With PET-OMat-S+D3(BJ) (machine-learned potential), we obtain for AlScIn2N4 (R3m) an elastic constant C44 of 106.1 GPa, a Poisson's ratio (Hill average) of 0.252, a longitudinal speed of sound in a polycrystal of 7.248 km/s, a transverse speed of sound in a polycrystal of 4.175 km/s and an elastic Debye temperature of 616.7 K. Calculations on AlPt$_{2}$Sr (Cmcm) with DFT-PBE yield a density of 9.70 g/cm³, a cohesive energy of 4.89 eV/atom and a states at Fermi level of 0.41 per eV per atom. With hybrid DFT (HSE06), we obtain for CaF$_{6}$Hg$_{2}$ (P$\bar{6}$2m) a calculated band gap of 3.6 eV. Calculations on HNaS (R3m) with the Bethe-Salpeter equation (on r²SCAN's bands) yield a binding energy of the lowest singlet exciton by the Bethe-Salpeter equation of 0.581 eV, a height of the first bright exciton above the lowest singlet of 0.000 meV, a total oscillator strength of the first bright exciton of 3.71 per nm³ and a best-polarised oscillator strength of the first bright exciton of 5.6 per nm³. Calculations on Mg$_{5}$O$_{6}$Zn (C2/m) (+0.75% biaxial strain in the (010) plane) with DFT-PBE yield a longest distance from O to its first shell of neighbours of 2.176 Å and a strain normal to the (010) plane of -0.348 %. Calculations on ordered Li$_{4}$Sn$_{0.5}$Si$_{0.5}$ (P4/m) with DFT (r2SCAN) yield a density of 2.00 g/cm³, an energy above competing phases of 22 meV/atom, a cohesive energy of 2.36 eV/atom and a states at Fermi level of 0.12 per eV per atom. With DFT (r2SCAN), we obtain for GaGeO$_{5}$Y (Pbam) a hole mass in the heaviest direction of 7.86 mₑ, a holes' distance to the next band at their edge of 0.00 eV, an electrons' least distance to the next band, among the states near their edge of 0.94 eV, a holes' least distance to the next band, among the states near their edge of 0.00 eV, a distance from the electrons' edge to the other spin's of 0.00 eV and a distance from the holes' edge to the other spin's of 0.00 eV. Calculations on Al$_{5}$Mo$_{3}$ (P4/mmm) with PET-OMat-S (machine-learned potential) yield a lowest optical phonon at the zone centre (negative if imaginary) of 89.20 cm⁻¹. Calculations on I$_{6}$PtTl$_{2}$ (Fm$\bar{3}$m) with DFT (r2SCAN) yield a calculated band gap of 0.4 eV. Calculations on 2H-S$_{2}$Sn (+1% biaxial strain in the (0001) plane) with r²SCAN+D3(BJ) yield an energy relative to the unstrained cell of 2.252 meV/atom and a mean in-plane stress, positive in tension of 1.588 GPa. Calculations on alpha-MoB2 (P6/mmm) (at 20 GPa) with DFT-PBEsol yield a density of states within about 0.2 eV of the Fermi level of 0.452 states/eV per atom, a mean Fermi velocity of 6.947 10⁵ m/s, a shear modulus (Hill average) of 199.3 GPa, a Young's modulus (Hill average) of 512.6 GPa, an elastic constant C11 of 725.0 GPa and an elastic constant C12 of 190.6 GPa. When MoB2 (phase not stated) at ambient pressure is measured, the Young's modulus is 569 GPa. With r²SCAN+rVV10, we obtain for BF$_{4}$Li (P6$_{3}$) (remark: without LO-TO splitting) a highest zone-center phonon frequency of 1155 cm⁻¹. Calculations on BrF$_{3}$Ge (I4mm) with hybrid DFT (HSE06) yield a calculated least direct gap of 2.91 eV. With DFT-PBE, we obtain for NaCl-type SrTe a shear modulus (Hill average) of 20.31 GPa, a Young's modulus (Hill average) of 50.40 GPa, an elastic constant C11 of 75.15 GPa, an elastic constant C12 of 10.98 GPa, an elastic constant C44 of 14.83 GPa and a highest zone-centre vibration of the computed cell of 118.4 cm⁻¹. With r²SCAN+U, we obtain for CrCuF$_{6}$ (P2/c) a largest atomic moment of 2.22 μB and a magnetisation of 0.00 T. Calculations on K$_{4}$O$_{4}$TeW (Pm) with hybrid DFT (HSE06) yield a calculated band gap of 3.0 eV. Calculations on CoCs$_{2}$P$_{2}$ (Cmcm) (double counting: fixed, kelvin: 600) with PBEsol+DMFT at 600 K with a fixed double counting, paramagnetic yield a paramagnet's gap by DMFT of 0.0 eV, a mass enhancement by DMFT of 6.5, an electronic heat capacity coefficient γ by DMFT, per formula unit of 55.7 mJ/(mol K²), a paramagnet's largest lasting local moment along one axis by DMFT of 1.0 μB and a largest instantaneous local moment along one axis by DMFT of 1.45 μB. With SevenNet-0 (machine-learned potential), we obtain for AlB2-type ScB2 (P6/mmm) a formation energy of -0.9 eV per atom. As measured, it has a formation enthalpy of -307 kJ/mol (AlB2 type, solution calorimetry). Calculations on AgGeLaS$_{4}$ (Ama2) with r²SCAN+rVV10 yield a density of 4.66 g/cm³, an energy above competing phases of 8 meV/atom and a cohesive energy of 4.55 eV/atom. Calculations on NbSSe (P6$_{3}$mc) with r²SCAN+rVV10 yield a least plasma energy over polarisations of 1.23 eV, a share of sunlight that a flat surface absorbs of 67 %, a plasmonic quality −ε1/ε2 at 1064 nm of 0.00, a reflectance at 1064 nm of 35 %, a transmittance of daylight through a film 10 nm thick of 48 % and a contrast of the reflectance between polarisations at 1064 nm of 1 points. With DFT (r2SCAN), we obtain for the (102) surface of YZnAs2 (P4/nmm) a surface energy of 0.5 J/m². With optB88-vdW, we obtain for a (110) film of CuZnO2 (about 8 Å thick ({110} on the underlying tetragonal axes), with Mg for the outermost Cu) (remark: doubtful: the run may have ended in a false, metastable or unconverged electronic or spin state) a calculated band gap of 0.0 eV. Calculations on Hf$_{2}$N$_{2}$S (P$\bar{3}$m1) with DFT (r2SCAN) yield a formation energy of -2.0 eV per atom. With DFT-PBE, we obtain for ordered In$_{0.25}$Ga$_{0.25}$Al$_{0.5}$P$_{0.25}$As$_{0.75}$ (Amm2) (remark: doubtful: it includes the strain energy of another functional's geometry) an energy of mixing from Ga2Al2PAs3 and In2Al2PAs3 in the Amm2 structure of 22.49 meV/atom. Calculations on FeMnScTe$_{3}$ (P$\bar{6}$c2) with DFT (r2SCAN) yield a net magnetic moment of 0.0 μB per atom. With DD-r²SCANH with spin-orbit coupling, we obtain for F$_{2}$HfO$_{2}$Tl$_{2}$ (I4/mmm) a calculated band gap of 5.0 eV. Calculations on F$_{3}$IK$_{4}$ (Pm$\bar{3}$m) with DFT-PBE yield a formation energy of -2.2 eV per atom. With r²SCAN+rVV10, we obtain for GaSb-I a volume of 29 Å³ per atom. Calculations on AsBaNa (P6$_{3}$/mmc) with DFT-PBE yield a density of 4.23 g/cm³, an energy above competing phases of 56 meV/atom and a cohesive energy of 2.81 eV/atom. With PBEsol+D3(BJ), we obtain for an isolated sheet of rhombohedral As (3 layers) a cleavage energy of 1.2 J/m². With r²SCAN+rVV10, we obtain for PrPtSb (P6$_{3}$mc) (remark: 4f moments left out) a net magnetic moment of 0.0 μB per atom. Calculations on Zn at the Co position ($\mathrm{Zn_{Co}}$) in Co$_{2}$NiSi$_{6}$ (P$\bar{3}$m1) (1 in 8) with DFT (LDA) yield a density of states within about 0.4 eV of the Fermi level of 0.186 states/eV per atom.